Crystal	Space group	Functional	Remark	Result
MgInMoF$_{6}$	P$\bar{3}$1c	r2SCAN+U	-	magnetic moment 3.00 μB per formula unit
GaAlSiS$_{4}$	I$\bar{4}$	r2SCAN	-	magnetic moment per formula unit 0.00 μB
Cu$_{5}$FeO$_{8}$	F$\bar{4}$3m	r2SCAN+U	-	net magnetic moment 3.00 μB per formula unit
Pd$_{14}$AgAl	Amm2	r2SCAN	-	total spin moment 3.35 μB per formula unit
Th$_{3}$N$_{4}$ (thorium(IV) nitride)	R$\bar{3}$m	r2SCAN+rVV10	-	total magnetization per formula unit 0.00 Bohr magnetons
MnCo$_{3}$	P$\bar{6}$m2	r2SCAN	-	total magnetic moment 8.80 μB/formula unit
zinc-blende BP	F-43m	r2SCAN+rVV10	-	total magnetization 0.00 μB per formula unit
AgCdVO$_{4}$	I$\bar{4}$	r2SCAN	-	total magnetic moment 0.00 μB/formula unit
Sc$_{2}$B$_{3}$C	Imm2	r2SCAN	-	net moment per formula unit 0.00 μB
WC-type tantalum mononitride	-	r2SCAN	-	total magnetization per formula unit 0.00 Bohr magnetons
TiCr$_{2}$MnO$_{8}$	Cm	r2SCAN+rVV10	another spin order may be lower	total magnetization per formula unit 7.00 Bohr magnetons
Zn$_{2}$Sn$_{2}$AsP$_{3}$	C2	r2SCANh	-	magnetic moment per formula unit 0.00 μB
Fe$_{3}$Pt$_{4}$Cu	P4/mmm	MVS	-	magnetic moment 10.88 μB/formula unit
PaN$_{2}$	Fm$\bar{3}$m	r2SCAN+rVV10	the magnetic order is undecided	total magnetization per formula unit 0.61 Bohr magnetons
GaO	Imm2	r2SCAN+rVV10	-	magnetic moment 0.00 μB/formula unit
Cs5Co3O8	I-4	r2SCAN+U	the magnetic order is undecided	magnetic moment 6.00 μB per formula unit
PdMoO$_{4}$	C2/c	r2SCAN	-	net magnetic moment 0.00 μB per formula unit
Mg$_{3}$Mn$_{2}$Te$_{5}$	Imm2	r2SCAN	-	net magnetic moment 0.00 μB/formula unit
cubic Laves phase TaCo$_{2}$	-	revTPSS	-	total spin moment 0.74 μB/formula unit
Na$_{2}$LuS$_{2}$	P$\bar{3}$m1	vdW-DF-cx	-	total magnetic moment per formula unit 0.00 μB
PbCu$_{2}$O$_{4}$	P4$_{2}$/mmc	r2SCAN	-	total magnetic moment per formula unit 0.00 μB
Hf$_{3}$Rh$_{2}$Bi$_{2}$	I4/mmm	r2SCAN	-	total magnetic moment 0.00 μB/formula unit
CuCo$_{5}$	Cmmm	LDA	another spin order may be lower	magnetic moment per formula unit 7.82 μB
Zr$_{2}$TiGeO$_{8}$	Cmm2	r2SCAN	-	net magnetic moment 0.00 μB/formula unit
W$_{3}$TeS$_{5}$	C2/m	r2SCAN+rVV10	-	magnetic moment 0.00 μB per formula unit
Mn4Nb2O9	P-3c1	r2SCAN+U	-	total magnetization 0.00 μB per formula unit
tetragonal iron(II) telluride	-	PBE+D3(BJ)	other calculations of this phase find no net moment	magnetic moment per formula unit 2.01 μB
K2MnSn2O6	C2221	r2SCAN	another spin order may be lower	total magnetization 4.99 μB per formula unit
TlI$_{3}$ (thallium(I) triiodide)	Pnma	r2SCAN+rVV10	-	total spin moment 0.00 μB/formula unit
Li$_{8}$As$_{2}$Se	R$\bar{3}$m	r2SCAN+rVV10	-	total magnetization 0.00 μB per formula unit
Hf2ZrNi2	C2/m	r2SCAN	-	total spin moment per formula unit 0.00 μB
CuCdGaS3	Cm	r2SCAN	-	magnetic moment 0.00 μB/formula unit